Calculated properties

In the lab, TlAlSiO4 (phase not stated) shows a refractive index of 1.755 (at 589 nm, least principal value).
Task: estimate the DFT-r2SCAN result for TlAlSiO4 in Pnma.
Answer: electronic dielectric constant 3.13, refr. index 1.77, Δn 0.031, reflectivity below the band gap 0.077, electronic polarizability α_e 10.5 Å³ per formula unit and maximum polar LO phonon wavenumber 1196 cm^-1

Q: What does DFT-HSE06 give for ThCN in C2/m?
A: The electronic dielectric constant is 6.08, the refr. index is 2.47, the Δn is 0.131, the reflectivity below the band gap is 0.179 and the electronic polarizability α_e is 7.64 Å³ per formula unit.

Task: estimate the DFT-HSE06 result for BiMg2RhO6 in R3.
Answer: electronic dielectric constant 7.54, refr. index 2.75, Δn 0.069, reflectivity below the band gap 0.217 and electronic polarizability α_e 18.4 Å³ per formula unit

Q: What does B3LYP give for PbO (lead(II) oxide) in P4/nmm (remark: it relaxed far from the starting structure)?
A: The electronic dielectric constant is 3.84.

Q: What does DFT-HSE06 give for Ba3Mn2V4O14F2 in C2/m?
A: The electronic dielectric constant is 3.44, the refr. index is 1.85, the Δn is 0.123, the reflectivity below the band gap is 0.090 and the electronic polarizability α_e is 39.1 Å³ per formula unit.

Q: What does DFT-HSE06 give for LaBiO4 in P21/c?
A: The electronic dielectric constant is 4.88, the refr. index is 2.21, the Δn is 0.075, the reflectivity below the band gap is 0.142 and the electronic polarizability α_e is 12.1 Å³ per formula unit.

Task: estimate the DFT-HSE06 result for BaGd2PdO5 in P4/mbm.
Answer: electronic dielectric constant 4.77, refr. index 2.18, Δn 0.096, reflectivity below the band gap 0.138 and electronic polarizability α_e 17.1 Å³ per formula unit

Task: estimate the DFT-HSE06 result for MgCd4S5 in R3m.
Answer: electronic dielectric constant 4.84, refr. index 2.20, Δn 0.009, reflectivity below the band gap 0.141 and electronic polarizability α_e 32.9 Å³ per formula unit

Q: What does DFT-r2SCAN give for InNb3O9 in P21?
A: The electronic dielectric constant is 5.41, the lattice contribution to the permittivity ε_latt is 43.3, the refr. index is 2.33, the Δn is 0.052, the reflectivity below the band gap is 0.159 and the electronic polarizability α_e is 22.4 Å³ per formula unit.

Task: estimate the DFT-HSE06 result for olivine lithium magnesium phosphate.
Answer: electronic dielectric constant 2.55, refr. index 1.60, Δn 0.019, reflectivity below the band gap 0.053 and electronic polarizability α_e 5.66 Å³ per formula unit

Task: estimate the PBEsol+U result for Ba6Ru2ON6 in R-3.
Answer: electronic dielectric constant 12.3, lattice contribution to the permittivity ε_latt 13.7, refr. index 3.51, Δn 0.428, reflectivity below the band gap 0.310 and electronic polarizability α_e 58.3 Å³ per formula unit

Q: What does DFT-HSE06 give for Cu2MgCr4S8 in R-3m?
A: The electronic dielectric constant is 8.45, the refr. index is 2.91, the Δn is 0.007, the reflectivity below the band gap is 0.238 and the electronic polarizability α_e is 42.9 Å³ per formula unit.

Task: estimate the DFT-HSE06 result for SrCaMgAs2 in Cmc21.
Answer: electronic dielectric constant 7.59, refr. index 2.76, Δn 0.011, reflectivity below the band gap 0.218 and electronic polarizability α_e 21.6 Å³ per formula unit

Q: What does DFT-r2SCAN give for SrGa2(P2O7)2 in P-1?
A: The electronic dielectric constant is 2.77, the lattice contribution to the permittivity ε_latt is 5.99, the refr. index is 1.66, the Δn is 0.027, the reflectivity below the band gap is 0.062 and the electronic polarizability α_e is 22.0 Å³ per formula unit.

As measured, BaB2O4 (R3c) has a refractive index of 1.67 (single crystal). As measured, BaB2O4 (β, R3c) has a size of the birefringence of 0.11.
Task: estimate the DFT-r2SCAN result for BaB2O4 (BBO) in Pbcn.
Answer: electronic dielectric constant 2.66, lattice contribution to the permittivity ε_latt 3.99, refr. index 1.63, Δn 0.139, reflectivity below the band gap 0.058 and electronic polarizability α_e 8.40 Å³ per formula unit